AuGaTe$_{2}$ in I$\bar{4}$2d, #122 by BEEF-vdW -> volume 32.0 Å³ per atom